Calculated properties

Q: What does r2SCAN + spin-orbit coupling give for holes in emplectite (BiCuS2) (remark: The undoped crystal's own electrons and holes change the coefficient by 10 μV/K or more up to 10¹⁹ per cm³ at 600 K and up to 10²⁰ at 900 K, and the second set's often at heavier doping and lower temperature too. Those values, of which some even have their sign reversed, hang on the gap, and on giving electrons and holes the same relaxation time. r2SCAN usually makes a gap too narrow)?
A: The Seebeck coefficient at 600 K (doping 1e+18 per cm³) is -65 μV/K, the Seebeck coefficient at 600 K (doping 1e+19 per cm³) is 490 μV/K, the Seebeck coefficient at 600 K (doping 1e+20 per cm³) is 344 μV/K and the Seebeck coefficient at 600 K (doping 1e+21 per cm³) is 165 μV/K.